Computed values

| compound | symmetry | system | method | mean electron effective mass [m_e] |
|---|---|---|---|---|
| francium nickel oxide (Fr2NiO2) | I4/mmm | - | r²SCAN+U+rVV10 | 22.00 |
| potassium peroxide | Cmce | +0.75% uniaxial deformation along [100] | mBJ | 1.30 |
| copper(II) hydrogen selenite | P21/c | - | r2SCAN meta-GGA | 16.00 |
| copper indium aluminum oxide (Cu2InAlO4) | P2/m | - | DFT-LDA | 0.59 |
| tetragonal strontium molybdate | - | 8 GPa | GLLB-SC | 3.54 |
| strontium ruthenium fluoride (SrRuF5) | C2/c | - | r2SCAN meta-GGA | 35.00 |
| AgZnAlF6 | P-31c | - | r2SCAN meta-GGA | 0.55 |
| CaCe2I6 | C2/m | - | r²SCAN+rVV10 | 35.00 |
| Rb3NaTiO4 | P21/c | - | r2SCAN meta-GGA | 0.58 |
| Zn3P2O8 | P-1 | -1.5% uniaxial deformation along [010] | r²SCAN+D4 | 0.43 |
| Na2MgMn2O6 | C2/m | - | r²SCAN+U | 2.40 |
| C3H5N5 | P21/c | - | r²SCAN+rVV10 | 5.60 |
| YAlCO | R-3m | - | MS0 | 0.41 |
| potassium thallium indium iodide (KTlIn2I4) | P2/m | - | r²SCAN+rVV10 | 0.33 |
| RbAgInF6 | C2 | - | r2SCAN meta-GGA | 27.00 |
| Cs4SeTe | P4/mmm | - | r2SCAN meta-GGA | 0.34 |